DFT results

- Al2 Rh3 Ta1 in P4/mmm: r²SCAN conventional cell volume (Z = 1) 83.94 Å³, volume per atom 13.99 Å³
- C$_8$H$_5$ClN$_4$ in P$\bar{1}$: r2SCAN+D3(BJ)-ATM conventional cell volume 401.6 Å³, number of atoms in the cell 36
- LuAuO2 in R-3m: PBEsol conventional cell volume (hexagonal axes, Z = 3) 185.4 Å³, volume per atom 15.45 Å³
- Cd2 Pb2 S3 Se1 in C2: PBEsol conventional cell volume 371.4 Å³, number of formula units Z 2, volume per atom 23.21 Å³
- Ag7Cu in Cmmm: PET-OMat-S (machine-learned potential) conventional cell volume (16 atoms) 273.9 Å³
- Ga2 N2 Ta3 in P$\bar{6}$m2: r²SCAN conventional cell volume (Z = 1) 94.43 Å³
- Br2 Nb1 S2 in C2/m: PBE conventional cell volume (Z = 4) 595.6 Å³, volume per atom 29.78 Å³
- Ge7 Si5 in P3m1: PBE conventional cell volume 268.3 Å³, number of formula units Z 1
- Na2 Nb1 O6 Ta1 in R3: SevenNet-l3i5+D3(BJ) (machine-learned potential) conventional cell volume (hexagonal axes) 362.7 Å³, number of formula units Z 3
- Ba1 O6 Sr1 Zr2 in Fm$\bar{3}$m: PBEsol conventional cell volume (40 atoms) 577.1 Å³, volume per atom 14.43 Å³
- Hf2 In9 Zr1 in Fmmm: r²SCAN conventional cell volume 1064 Å³, number of atoms in the cell 48
- Al4InP3Sb2 in Cm: PBEsol conventional cell volume (20 atoms) 493.4 Å³, volume per atom 24.67 Å³
- C2 N3 Nb4 W1 in P$\bar{6}$m2: r²SCAN conventional cell volume (Z = 1) 108.9 Å³
- Mg2 Pu1 in Fd$\bar{3}$m: LDA conventional cell volume (Z = 8) 560.1 Å³, volume per atom 23.34 Å³
- Mg1 Se2 Zn1 in Pna2$_1$: r²SCAN conventional cell volume 392.3 Å³, number of formula units Z 4
- Ag1 Ga1 O6 Sn2 in R3: SevenNet-0 (machine-learned potential) conventional cell volume (hexagonal axes, 30 atoms) 369.6 Å³, volume per atom 12.32 Å³
- B5 N8 Sb3 in P3m1: PBE+D3(BJ) conventional cell volume (16 atoms) 188.4 Å³
- Y4ScRu3 in P4/mmm: r²SCAN conventional cell volume 177.0 Å³, number of atoms in the cell 8, volume per atom 22.12 Å³
- β-UO3 in P21: PET-OMATPES (a learned potential that was trained on r2SCAN), at its own relaxed structure and not DFT's (remark: in space group P2_1/m) conventional cell volume (40 atoms) 612.0 Å³
- Ge9Si in I-4m2: PBE+D3(BJ) conventional cell volume (20 atoms) 459.8 Å³
- Co1 Ga2 Ni1 in P4/mmm: r²SCAN conventional cell volume (Z = 1) 46.98 Å³, volume per atom 11.74 Å³
- NbTe2 in R3m: r2SCAN+rVV10 conventional cell volume (hexagonal axes) 244.0 Å³, number of atoms in the cell 9
- Cl2 Hf2 O3 in C2/m: HSE06 conventional cell volume 321.4 Å³, number of atoms in the cell 14
- V4 W1 Zr1 in F$\bar{4}$3m: r²SCAN conventional cell volume (24 atoms) 364.3 Å³